Calculations on NaSrP [P-62m] with r2SCAN+SOC yield an intrinsic a-axis thermopower at 900 K of -717 μV/K and a Seebeck coefficient Sc of the undoped material at 900 K of -556 μV/K.